Computed values

NaSr2PuO6 in P21/c, at 600 K
functional: r2SCAN
lattice contribution to the thermal conductivity along a within one grain of size 100 nm: 1.2 W/m-K
κ$_L$ ∥ b (within one 100 nm grain): 1.1 W/m-K
single-grain lattice thermal conductivity κ$_l$ (c axis, 100 nm grain): 1.2 W/m-K

ScNiAl4 in Pmma
functional: r2SCAN
ε″ (interband, 3 eV): 18
ε″ (interband, 5 eV): 7.7